* CaNiSi in P4/nmm: r2SCAN+rVV10 magnetic moment 0.00 μB per formula unit
* Mg1 Sr4 Te5 in R$\bar{3}$m, no. 166: r2SCAN+rVV10 magnetic moment 0.00 μB per formula unit